Calculations on CaTe₄Y₂ (No. 10) with r2SCAN+rVV10 shifted to the HSE06 gap yield a refractive index at 589 nm (at 30° from c) of 2.97, a refractive index at 589 nm (along b) of 3.19 and a refractive index at 589 nm (at 12° from a) of 3.32.
Calculations on Ga3ZrCl7 (Cm) with r2SCAN+rVV10 shifted to the HSE06 gap yield a refractive index at 589 nm (nearly perpendicular to the bc plane) of 2.15, a refractive index at 589 nm (along b) of 2.21 and a refractive index at 589 nm (at 3° from c) of 2.28.
With r2SCAN+rVV10 shifted to the HSE06 gap, we obtain for Ag₂HoTe₄Y (No. 35) a refractive index at 589 nm (along a) of 3.76, a refractive index at 589 nm (along b) of 3.75 and a refractive index at 589 nm (along c) of 3.68.
With r2SCAN shifted to the HSE06 gap, we obtain for chalcopyrite magnesium silicon arsenide a refractive index at 589 nm (across c) of 3.28 and a refractive index at 589 nm (along c) of 3.36.
Calculations on BeI₄Zn (No. 23) with r2SCAN+rVV10 shifted to the HSE06 gap yield a refractive index at 589 nm (along a) of 2.13, a refractive index at 589 nm (along b) of 2.04 and a refractive index at 589 nm (along c) of 2.04.
With r2SCAN shifted to the HSE06 gap, we obtain for BLiSe₃ (No. 2) a refractive index at 589 nm (at 37° from a) of 1.92, a refractive index at 589 nm (at 49° from c) of 2.61 and a refractive index at 589 nm (at 41° from c) of 2.88.
With r2SCAN+rVV10 shifted to the HSE06 gap, we obtain for Cs3Y2NpS6 (C2/m) a refractive index at 589 nm (perpendicular to the ab plane) of 2.23, a refractive index at 589 nm (at 18° from a) of 2.54 and a refractive index at 589 nm (at 18° from b) of 2.55.
Calculations on Li₂Pb₃S₆U (No. 12) with r2SCAN shifted to the HSE06 gap yield a refractive index at 589 nm (at 3° from a) of 2.72, a refractive index at 589 nm (along b) of 2.75 and a refractive index at 589 nm (nearly perpendicular to the ab plane) of 2.89.
Calculations on AgF₆GaZn (No. 163) with r2SCAN shifted to the HSE06 gap yield a refractive index at 589 nm (across c) of 1.51 and a refractive index at 589 nm (along c) of 1.50.
With r2SCAN shifted to the HSE06 gap, we obtain for Cu₃LiO₆Ru₂ (No. 12) a refractive index at 589 nm (along b) of 3.49, a refractive index at 589 nm (at 3° from a) of 3.37 and a refractive index at 589 nm (nearly perpendicular to the ab plane) of 4.36.
Calculations on FrAgCu2Cl4 (I222) with r2SCAN+rVV10 shifted to the HSE06 gap yield a refractive index at 589 nm (along a) of 1.82, a refractive index at 589 nm (along b) of 1.80 and a refractive index at 589 nm (along c) of 1.83.
Calculations on Na₄O₈Rh₃Sc (No. 166) with r2SCAN shifted to the HSE06 gap yield a refractive index at 589 nm (across c) of 2.35 and a refractive index at 589 nm (along c) of 2.06.
Calculations on N₈O₆P₆Yb₃ (No. 147) with r2SCAN shifted to the HSE06 gap yield a refractive index at 589 nm (across c) of 1.93 and a refractive index at 589 nm (along c) of 1.96.
Calculations on C₄H₁₂GaNO (No. 14) with r2SCAN+rVV10 shifted to the HSE06 gap yield a refractive index at 589 nm (at 29° from a) of 1.58, a refractive index at 589 nm (at 38° from c) of 1.61 and a refractive index at 589 nm (along b) of 1.64.
Calculations on BMgO₄Ti (No. 14) with r2SCAN+U shifted to the HSE06 gap yield a refractive index at 589 nm (at 31° from c) of 1.84, a refractive index at 589 nm (at 13° from a) of 1.89 and a refractive index at 589 nm (along b) of 1.89.
Calculations on C₃₄H₃₈N₄O₂ (No. 2) with r2SCAN+rVV10 shifted to the HSE06 gap yield a refractive index at 589 nm (at 45° from a) of 0.00, a refractive index at 589 nm (another way at 45° from a) of 1.51 and a refractive index at 589 nm (at 24° from b) of 2.00.
Calculations on Br₅ClV₂ (No. 1) with r2SCAN+U+rVV10 shifted to the HSE06 gap yield a refractive index at 589 nm (at 31° from b) of 2.06, a refractive index at 589 nm (at 11° from c) of 2.13 and a refractive index at 589 nm (at 26° from a) of 2.32.
With r2SCAN+rVV10 shifted to the HSE06 gap, we obtain for C₆H₆NO₆P (No. 4) a refractive index at 589 nm (at 51° from c) of 1.62, a refractive index at 589 nm (at 37° from a) of 1.91 and a refractive index at 589 nm (along b) of 1.92.
Calculations on C13H8Co2MoO7 (P-1) with r2SCAN+rVV10 shifted to the HSE06 gap yield a refractive index at 589 nm (at 12° from b) of 2.32, a refractive index at 589 nm (at 42° from a) of 2.37 and a refractive index at 589 nm (at 28° from c) of 2.47.
With r2SCAN+rVV10 shifted to the HSE06 gap, we obtain for PaRb₃S₈ (No. 121) a refractive index at 589 nm (across c) of 2.19 and a refractive index at 589 nm (along c) of 2.39.
With r2SCAN+rVV10 shifted to the HSE06 gap, we obtain for CaCeCuSe₃ (No. 63) a refractive index at 589 nm (along a) of 2.60, a refractive index at 589 nm (along b) of 2.54 and a refractive index at 589 nm (along c) of 2.62.
Calculations on Am₂K₂O₁₀Ti₃ (No. 42) with r2SCAN shifted to the HSE06 gap yield a refractive index at 589 nm (along a) of 2.26, a refractive index at 589 nm (along b) of 2.29 and a refractive index at 589 nm (along c) of 2.18.
Calculations on NaNbO₂ (No. 194) with r2SCAN shifted to the HSE06 gap yield a refractive index at 589 nm (across c) of 3.46 and a refractive index at 589 nm (along c) of 2.08.
With r2SCAN+rVV10 shifted to the HSE06 gap, we obtain for Br₂ErGdO₂ (No. 99) a refractive index at 589 nm (across c) of 2.06 and a refractive index at 589 nm (along c) of 1.97.
With r2SCAN+rVV10 shifted to the HSE06 gap, we obtain for Br₆DyGeRb (No. 149) a refractive index at 589 nm (across c) of 2.00 and a refractive index at 589 nm (along c) of 1.95.
With r2SCAN+rVV10 shifted to the HSE06 gap, we obtain for paraelectric antimony sulphoiodide (No. 62) a refractive index at 589 nm (along a) of 3.06, a refractive index at 589 nm (along b) of 4.04 and a refractive index at 589 nm (along c) of 3.72. In the lab, SbSI (phase not stated) shows a refractive index of 3.2 (middle principal value) and a refractive index of 3.8 (greatest principal value).
Calculations on (H3O)Br·2H2O (P1) with r2SCAN+rVV10 shifted to the HSE06 gap yield a refractive index at 589 nm (at 17° from a) of 1.56, a refractive index at 589 nm (at 29° from c) of 1.59 and a refractive index at 589 nm (at 44° from b) of 1.61.
With r2SCAN shifted to the HSE06 gap, we obtain for Rb2KCdF5 (Immm) a refractive index at 589 nm (along a) of 1.45, a refractive index at 589 nm (along b) of 1.44 and a refractive index at 589 nm (along c) of 1.45.
With r2SCAN shifted to the HSE06 gap, we obtain for La2InO2 (I4/mmm) a refractive index at 589 nm (across c) of 1.95 and a refractive index at 589 nm (along c) of 3.15.
With r2SCAN+rVV10 shifted to the HSE06 gap, we obtain for InP₃Rb₆S₁₄ (No. 15) a refractive index at 589 nm (at 22° from c) of 2.07, a refractive index at 589 nm (along b) of 2.10 and a refractive index at 589 nm (at 39° from a) of 2.23.
Calculations on AgIO₈S₂ (No. 12) with r2SCAN+rVV10 shifted to the HSE06 gap yield a refractive index at 589 nm (nearly perpendicular to the bc plane) of 1.69, a refractive index at 589 nm (along b) of 2.04 and a refractive index at 589 nm (at 5° from c) of 2.11.
Calculations on AuBiCl₆ (No. 2) with r2SCAN+rVV10 shifted to the HSE06 gap yield a refractive index at 589 nm (perpendicular to the ab plane) of 2.00, a refractive index at 589 nm (at 3° from a) of 2.37 and a refractive index at 589 nm (at 22° from b) of 2.47.